Simulation summary

1. magnesium antimonate (MgSb₂O₆) (C2/m): PBEsol shear modulus (Hill average) 46.81 GPa, Young's modulus (Hill average) 121.9 GPa, Poisson's ratio (Hill average) 0.302, longitudinal speed of sound in a polycrystal 5.533 km/s, transverse speed of sound in a polycrystal 2.947 km/s
2. ordered Sr₁.₂₅Ca₀.₇₅Ni (P1): PET-OMat-S (machine-learned potential) shear modulus (Hill average) 10.67 GPa, Young's modulus (Hill average) 26.49 GPa, highest zone-centre vibration of the computed cell 206.2 cm⁻¹, energy of mixing from Ca2Ni and Sr2Ni in the C2/m structure 5.712 meV/atom, Poisson's ratio (Hill average) 0.241, longitudinal speed of sound in a polycrystal 3.063 km/s
3. K₂CdZnF₆ (Fm3̄m): PBEsol shear modulus (Hill average) 26.11 GPa, Young's modulus (Hill average) 69.72 GPa, elastic constant C11 127.0 GPa, elastic constant C12 42.37 GPa, elastic constant C44 18.70 GPa
4. Au₂ZnGa₂ (P3̄m1): PET-OMat-S (machine-learned potential) shear modulus (Hill average) 11.03 GPa, Young's modulus (Hill average) 31.55 GPa, elastic constant C11 99.76 GPa, elastic constant C12 71.11 GPa, elastic constant C13 65.75 GPa, elastic constant C33 82.11 GPa
5. Cd₂Hg₂SeTe₃ (P3m1), 2 + 2 superlattice: SevenNet-l3i5+D3(BJ) (machine-learned potential) shear modulus (Hill average) 9.81 GPa, Young's modulus (Hill average) 27.16 GPa, elastic constant C11 52.28 GPa, elastic constant C12 37.27 GPa, elastic constant C13 26.88 GPa, elastic constant C33 66.69 GPa
6. Mn₂FeOsSi₈ (I4/mmm): PET-OMat-S (machine-learned potential) shear modulus (Hill average) 96.59 GPa, Young's modulus (Hill average) 242.6 GPa, highest zone-centre vibration of the computed cell 513.8 cm⁻¹, Poisson's ratio (Hill average) 0.256, longitudinal speed of sound in a polycrystal 7.019 km/s, transverse speed of sound in a polycrystal 4.022 km/s
7. Y2C3N6 (C2/m): PET-OMat-S (machine-learned potential) shear modulus (Hill average) 44.95 GPa, Young's modulus (Hill average) 117.0 GPa, Poisson's ratio (Hill average) 0.301, longitudinal speed of sound in a polycrystal 6.755 km/s, transverse speed of sound in a polycrystal 3.604 km/s, elastic Debye temperature 509.8 K
8. Fr₃Cu₂AgSb₂ (C2/m): HSE06 shear modulus (Hill average) 5.05 GPa, Young's modulus (Hill average) 13.68 GPa, Poisson's ratio (Hill average) 0.355, longitudinal speed of sound in a polycrystal 1.902 km/s, transverse speed of sound in a polycrystal 0.902 km/s, elastic Debye temperature 89.57 K
9. Cs₂KRbPt₂C₄ (Cm): PET-OMat-S (machine-learned potential) shear modulus (Hill average) 15.51 GPa, Young's modulus (Hill average) 40.62 GPa, highest zone-centre vibration of the computed cell 1793 cm⁻¹, energy of mixing from CsRbPtC2 and CsKPtC2 in the P3m1 structure -0.272 meV/atom, Poisson's ratio (Hill average) 0.309, longitudinal speed of sound in a polycrystal 3.390 km/s
10. Sr₂AuO₂Cl (R3̄m): vdW-DF2 shear modulus (Hill average) 16.91 GPa, Young's modulus (Hill average) 45.58 GPa, elastic constant C11 79.33 GPa, elastic constant C12 41.47 GPa, elastic constant C13 32.16 GPa
11. Mg₂InBi₅ (I4/mmm): PET-OMat-S (machine-learned potential) (remark: doubtful: it relaxed to a cell whose proportions differ from the given one's by over 8%) shear modulus (Hill average) 4.21 GPa, Young's modulus (Hill average) 12.23 GPa, elastic constant C11 48.28 GPa, elastic constant C12 45.13 GPa, elastic constant C13 37.14 GPa, elastic constant C33 53.45 GPa
12. Nb5Ag2 (I4/mmm): PET-OMat-S (machine-learned potential) shear modulus (Hill average) 25.44 GPa, Young's modulus (Hill average) 71.94 GPa, elastic constant C11 188.8 GPa, elastic constant C12 127.2 GPa, elastic constant C13 110.2 GPa, elastic constant C33 183.2 GPa